Formula; Space group; Theory; Remark; Energy of mixing ΔE_mix (reference states: NaBr and RbBr, both in space group Fm-3m) [meV per atom]
ordered Rb0.5Na0.5Br; P4/mmm; PBE+D4; doubtful: the cell and its end members may not have kept one structure; 86.34